Simulation summary

compound & space group & theory & calculated least direct gap [eV] & calculated band gap with spin-orbit coupling [eV] & calculated least direct gap with spin-orbit coupling [eV] \\
\hline
KCe₂Ag₃S₆ & C2/m, #12 & HSE & 1.47 & 1.22 & 1.36 \\